DFT results

crystal	space group	functional	result
rubidium magnesium gold selenide (RbMgAuSe2)	Cmme, orthorhombic	r2SCAN+rVV10	mean phonon frequency ⟨ω⟩ for Rb atoms 61 cm-1; mean phonon frequency ⟨ω⟩ for Mg atoms 236 cm-1; mean phonon frequency ⟨ω⟩ for Au atoms 68 cm-1; mean phonon frequency ⟨ω⟩ for Se atoms 136 cm-1
Na2MgCl4	Pbam	r²SCAN	mean phonon frequency ⟨ω⟩ for Na atoms 144 cm-1; mean phonon frequency ⟨ω⟩ for Mg atoms 230 cm-1; mean phonon frequency ⟨ω⟩ for Cl atoms 158 cm-1
cobalt digermanide (CoGe2)	Cmce, orthorhombic	r²SCAN	mean phonon frequency ⟨ω⟩ for Co atoms 205 cm-1; mean phonon frequency ⟨ω⟩ for Ge atoms 170 cm-1
titanium aluminum nitride (Ti2AlN)	R3m, rhombohedral	r²SCAN	mean phonon frequency ⟨ω⟩ for Ti atoms 286 cm-1; mean phonon frequency ⟨ω⟩ for Al atoms 248 cm-1; mean phonon frequency ⟨ω⟩ for N atoms 555 cm-1
zircon-type calcium chromate(VI)	-	r²SCAN	mean phonon frequency ⟨ω⟩ for Ca atoms 209 cm-1; mean phonon frequency ⟨ω⟩ for Cr atoms 456 cm-1; mean phonon frequency ⟨ω⟩ for O atoms 438 cm-1
magnesium iron iridium oxide (Mg2FeIrO6)	R3, rhombohedral	r2SCAN+U	⟨ωph⟩ 376 cm-1; first-moment Debye temperature 721 K; maximum phonon gap 34 cm-1; zero-point energy 69.9 meV/atom; constant-volume specific heat capacity at 298 K 0.478 kJ/(kg K)
LiNO2·H2O	P21/c	r2SCAN+rVV10	mean phonon frequency ⟨ω⟩ for Li atoms 383 cm-1; mean phonon frequency ⟨ω⟩ for N atoms 684 cm-1; mean phonon frequency ⟨ω⟩ for H atoms 1706 cm-1; mean phonon frequency ⟨ω⟩ for O atoms 423 cm-1
sodium dichromate(VI) (Na2Cr2O7)	P-1, triclinic	r²SCAN	mean phonon frequency ⟨ω⟩ for Na atoms 156 cm-1; mean phonon frequency ⟨ω⟩ for Cr atoms 433 cm-1; mean phonon frequency ⟨ω⟩ for O atoms 433 cm-1
MgCr2Te4	Fd-3m	r2SCAN+rVV10	mean phonon frequency ⟨ω⟩ for Mg atoms 232 cm-1; mean phonon frequency ⟨ω⟩ for Cr atoms 206 cm-1; mean phonon frequency ⟨ω⟩ for Te atoms 110 cm-1
magnesium silicide (Mg15Si)	P-6m2, hexagonal	r²SCAN	mean phonon frequency ⟨ω⟩ for Mg atoms 184 cm-1; mean phonon frequency ⟨ω⟩ for Si atoms 120 cm-1
spinel CoFe2O4	Fd-3m	r2SCAN+U	mean phonon frequency ⟨ω⟩ for Co atoms 210 cm-1; mean phonon frequency ⟨ω⟩ for Fe atoms 247 cm-1; mean phonon frequency ⟨ω⟩ for O atoms 441 cm-1
wurtzite-kesterite CZSiS	-	r²SCAN	mean phonon frequency ⟨ω⟩ for Cu atoms 118 cm-1; mean phonon frequency ⟨ω⟩ for Zn atoms 147 cm-1; mean phonon frequency ⟨ω⟩ for Si atoms 381 cm-1; mean phonon frequency ⟨ω⟩ for S atoms 286 cm-1
MnRe2O8	C2/m	r2SCAN+U+rVV10	mean phonon frequency ⟨ω⟩ for Mn atoms 191 cm-1; mean phonon frequency ⟨ω⟩ for Re atoms 199 cm-1; mean phonon frequency ⟨ω⟩ for O atoms 462 cm-1
calcium copper oxide (CaCu2O4)	Pmna, orthorhombic	r²SCAN	mean phonon frequency ⟨ω⟩ for Ca atoms 209 cm-1; mean phonon frequency ⟨ω⟩ for Cu atoms 282 cm-1; mean phonon frequency ⟨ω⟩ for O atoms 456 cm-1
KNiAsO4	R-3, rhombohedral	r2SCAN+U	mean phonon frequency ⟨ω⟩ for K atoms 130 cm-1; mean phonon frequency ⟨ω⟩ for Ni atoms 226 cm-1; mean phonon frequency ⟨ω⟩ for As atoms 330 cm-1; mean phonon frequency ⟨ω⟩ for O atoms 459 cm-1
Cd2TeS	P-4m2, tetragonal	r2SCAN+rVV10	mean phonon frequency ⟨ω⟩ for Cd atoms 96 cm-1; mean phonon frequency ⟨ω⟩ for Te atoms 112 cm-1; mean phonon frequency ⟨ω⟩ for S atoms 233 cm-1
β-lithium iron(II) phosphate	-	r2SCAN+U	mean phonon frequency ⟨ω⟩ for Li atoms 363 cm-1; mean phonon frequency ⟨ω⟩ for Fe atoms 201 cm-1; mean phonon frequency ⟨ω⟩ for P atoms 643 cm-1; mean phonon frequency ⟨ω⟩ for O atoms 508 cm-1
spinel zinc cobaltite	-	r2SCAN+U	mean phonon frequency ⟨ω⟩ for Zn atoms 201 cm-1; mean phonon frequency ⟨ω⟩ for Co atoms 360 cm-1; mean phonon frequency ⟨ω⟩ for O atoms 547 cm-1
BaGdFe2O5	Pmma	r2SCAN+U	mean phonon frequency ⟨ω⟩ for Ba atoms 96 cm-1; mean phonon frequency ⟨ω⟩ for Gd atoms 120 cm-1; mean phonon frequency ⟨ω⟩ for Fe atoms 248 cm-1; mean phonon frequency ⟨ω⟩ for O atoms 372 cm-1
americium(III) oxybromide (AmOBr)	P4/nmm, tetragonal	r2SCAN+rVV10	mean phonon frequency ⟨ω⟩ for Am atoms 98 cm-1; mean phonon frequency ⟨ω⟩ for O atoms 371 cm-1; mean phonon frequency ⟨ω⟩ for Br atoms 104 cm-1
BaCaP4O12	P21/c, monoclinic	r²SCAN	mean phonon frequency ⟨ω⟩ for Ba atoms 95 cm-1; mean phonon frequency ⟨ω⟩ for Ca atoms 231 cm-1; mean phonon frequency ⟨ω⟩ for P atoms 639 cm-1; mean phonon frequency ⟨ω⟩ for O atoms 519 cm-1
BaSrCu2S2F2	P4mm, tetragonal	r²SCAN	mean phonon frequency ⟨ω⟩ for Ba atoms 108 cm-1; mean phonon frequency ⟨ω⟩ for Sr atoms 132 cm-1; mean phonon frequency ⟨ω⟩ for Cu atoms 84 cm-1; mean phonon frequency ⟨ω⟩ for S atoms 215 cm-1; mean phonon frequency ⟨ω⟩ for F atoms 256 cm-1
copper zinc oxide (Cu2ZnO4)	I41/a, tetragonal	r²SCAN	mean phonon frequency ⟨ω⟩ for Cu atoms 277 cm-1; mean phonon frequency ⟨ω⟩ for Zn atoms 167 cm-1; mean phonon frequency ⟨ω⟩ for O atoms 449 cm-1
iron indium oxide (Fe2In2O7)	Fd-3m, cubic	r2SCAN+U	mean phonon frequency ⟨ω⟩ for Fe atoms 283 cm-1; mean phonon frequency ⟨ω⟩ for In atoms 135 cm-1; mean phonon frequency ⟨ω⟩ for O atoms 368 cm-1